Simulation summary

1. Dy₄GaSbS₉ (Aea2): MS2 volume of the conventional unit cell 2588 Å³, number of formula units Z 8